Simulation summary

orthorhombic UVC2 in Pnma
functional: r2SCAN
hull distance: 0.0 meV atom⁻¹
cohesive energy of the solid: 6.82 eV atom⁻¹
DOS at EF: 0.79 per eV per atom
bare Sommerfeld coefficient: 7.48 mJ/(mol K²)
theoretical density: 10.93 g/cm³
DFT+SOC formation energy: -0.528 eV atom⁻¹

Ti4PdAg in P4/mmm
functional: r2SCAN
hull distance: 6 meV atom⁻¹
cohesive energy of the solid: 4.53 eV atom⁻¹
DOS at EF: 0.46 per eV per atom
bare Sommerfeld coefficient: 6.54 mJ/(mol K²)
theoretical density: 6.79 g/cm³

rhombohedral Ba2Pd6AlAs in R-3m
functional: r2SCAN
hull distance: 68 meV atom⁻¹
cohesive energy of the solid: 4.24 eV atom⁻¹
DOS at EF: 0.11 per eV per atom
bare Sommerfeld coefficient: 2.6 mJ/(mol K²)
theoretical density: 7.68 g/cm³

rhombohedral La8As3NTe4 in R-3m
functional: r2SCAN+rVV10
hull distance: 76 meV atom⁻¹
cohesive energy of the solid: 5.41 eV atom⁻¹
DOS at EF: 0.41 per eV per atom
bare Sommerfeld coefficient: 15.4 mJ/(mol K²)
theoretical density: 6.44 g/cm³
DFT+SOC formation energy: -1.791 eV atom⁻¹

trigonal Mg2Ga7 in P-31m
functional: r2SCAN
hull distance: 127 meV atom⁻¹
cohesive energy of the solid: 2.57 eV atom⁻¹
DOS at EF: 0.32 per eV per atom
bare Sommerfeld coefficient: 6.84 mJ/(mol K²)
theoretical density: 5.28 g/cm³

monoclinic Y3Rh7Si4 in C2/m
functional: r2SCAN
hull distance: 39 meV atom⁻¹
cohesive energy of the solid: 6.01 eV atom⁻¹
DOS at EF: 0.36 per eV per atom
bare Sommerfeld coefficient: 12.0 mJ/(mol K²)
theoretical density: 8.09 g/cm³

rhombohedral ordered ZrAs0.25P0.75 in R-3m
functional: r2SCAN
hull distance: 65 meV atom⁻¹
cohesive energy of the solid: 5.94 eV atom⁻¹
DOS at EF: 0.43 per eV per atom
bare Sommerfeld coefficient: 2.04 mJ/(mol K²)
theoretical density: 5.83 g/cm³

orthorhombic Cr2NiPt5 in Pbam
functional: r2SCAN
hull distance: 28 meV atom⁻¹
cohesive energy of the solid: 5.32 eV atom⁻¹
DOS at EF: 0.78 per eV per atom
bare Sommerfeld coefficient: 14.80 mJ/(mol K²)
theoretical density: 16.5 g/cm³
DFT+SOC formation energy: -0.301 eV atom⁻¹

monoclinic TiV4Mo in P2_1/m
functional: r2SCAN
hull distance: 14 meV atom⁻¹
cohesive energy of the solid: 4.88 eV atom⁻¹
DOS at EF: 0.75 per eV per atom
bare Sommerfeld coefficient: 10.62 mJ/(mol K²)
theoretical density: 6.58 g/cm³

monoclinic Nb7P4 in C2/m
functional: r2SCAN
hull distance: 0.0 meV atom⁻¹
cohesive energy of the solid: 6.30 eV atom⁻¹
DOS at EF: 0.53 per eV per atom
bare Sommerfeld coefficient: 13.8 mJ/(mol K²)
theoretical density: 7.41 g/cm³

orthorhombic Ca2Au2In in Immm
functional: r2SCAN
hull distance: 39 meV atom⁻¹
cohesive energy of the solid: 3.45 eV atom⁻¹
DOS at EF: 0.48 per eV per atom
bare Sommerfeld coefficient: 5.65 mJ/(mol K²)
theoretical density: 7.94 g/cm³
DFT+SOC formation energy: -0.773 eV atom⁻¹

rhombohedral HfAu4Al3 in R-3m
functional: r2SCAN
hull distance: 95 meV atom⁻¹
cohesive energy of the solid: 4.27 eV atom⁻¹
DOS at EF: 0.27 per eV per atom
bare Sommerfeld coefficient: 5.20 mJ/(mol K²)
theoretical density: 12.77 g/cm³
DFT+SOC formation energy: -0.443 eV atom⁻¹